DFT results

PBE+D3(BJ) gives the zirconium tin selenide ZrSnSe$_{4}$ (space group P$\bar{3}$m1, No. 164) a unit cell volume of 150.1 Å³, a number of formula units Z of 1 and a volume per atom of 25.02 Å³.
r²SCAN+rVV10 predicts that CsHg$_{4}$BrCl$_{4}$ (space group C2/m, No. 12) has a unit cell volume (Z = 4) of 1170 Å³ and a volume per atom of 29.26 Å³.
r²SCAN+rVV10 predicts that In$_{7}$GaTe$_{4}$Se$_{16}$ (space group I$\bar{4}$, No. 82) has a unit-cell volume of 1576 Å³, a number of atoms in the cell of 56 and a volume per atom of 28.15 Å³.
PBEsol predicts that LaVS4 (space group I41/a) has a volume of the unit cell (Z = 4) of 548.1 Å³.
r²SCAN+U gives Fe2MoO6 (space group C222) a cell volume (Z = 2) of 207.5 Å³.
PBEsol gives intermetallic Fe$_{5}$GaIn$_{2}$ (space group P4/mmm, No. 123) a volume of the unit cell (Z = 2) of 217.6 Å³.
r2SCAN predicts that Li2Nb3O6 (space group P-31m) has a conventional cell volume (22 atoms) of 233.9 Å³.
PBE predicts that B32 LiCd has a unit-cell volume (Z = 8) of 293.4 Å³ and a volume per atom of 18.34 Å³.
PET-MAD-S 1.6 (machine-learned potential) gives intermetallic MgZrAu$_{2}$ (space group P6$_{3}$/mmc, No. 194) a volume of the conventional unit cell (8 atoms) of 154.7 Å³.
PBEsol gives Mg$_{3}$S$_{2}$Se (space group I4/mmm, No. 139) a volume of the unit cell (Z = 2) of 219.9 Å³ and a volume per atom of 18.32 Å³.
PBE gives the manganese nickel oxide Mn$_{2}$NiO$_{3}$ (space group P$\bar{3}$m1, No. 164) a unit-cell volume of 61.48 Å³, a number of formula units Z of 1 and a volume per atom of 10.25 Å³.
HSE06 predicts that BiVO4 (space group C2) has a cell volume V (Z = 2) of 196.5 Å³ and a volume per atom of 16.37 Å³.
r2SCAN predicts that intermetallic Nb$_{10}$PdPt (space group C2/m, No. 12) has a volume of the unit cell of 418.0 Å³ and a number of formula units Z of 2.
HSE06+D3(BJ) gives Ni2CuTeS5 (space group Cm) a cell volume of 282.1 Å³ and a number of atoms in the cell of 18.
r2SCAN gives MgSiAs2 (space group Pna21) a unit cell volume of 375.8 Å³, a number of formula units Z of 4 and a volume per atom of 23.49 Å³.
RPBE gives L21 Mn$_{2}$VAl a volume of the conventional unit cell (Z = 4) of 201.6 Å³.
LDA gives CuPdP (space group F-43m) a unit-cell volume of 167.1 Å³ and a number of atoms in the cell of 12.
PBE predicts that the lithium scandium aluminum silicide LiSc$_{3}$Al$_{3}$Si$_{2}$ (space group P$\bar{6}$2m, No. 189) has a unit cell volume of 154.8 Å³, a number of formula units Z of 1 and a volume per atom of 17.20 Å³.
r2SCAN predicts that the rubidium tantalum vanadium oxide Rb$_{6}$Ta$_{5}$V$_{5}$O$_{28}$ (space group Cm, No. 8) has a unit-cell volume (Z = 2) of 1243 Å³ and a volume per atom of 14.13 Å³.
r2SCAN gives intermetallic VIr$_{3}$ (space group P6$_{3}$/mmc, No. 194) a unit cell volume of 110.2 Å³ and a number of atoms in the cell of 8.
SevenNet-l3i5 (machine-learned potential) gives ordered CuGaSe$_{0.5}$S$_{0.5}$Te (space group C2) a unit cell volume of 390.0 Å³, a number of atoms in the cell of 16 and a volume per atom of 24.38 Å³.
HSE06 predicts that Na$_{2}$YSn(PO$_{4}$)$_{3}$ (space group Cc, No. 9) has a unit-cell volume of 1051 Å³ and a number of formula units Z of 4.
r2SCAN gives intermetallic SrMg (space group Cmmm, No. 65) a volume of the unit cell (4 atoms) of 147.7 Å³ and a volume per atom of 36.93 Å³.
HSE06 predicts that cadmium(II) selenide (space group P4$_{2}$/mnm, No. 136) has a unit-cell volume of 244.2 Å³ and a number of formula units Z of 4.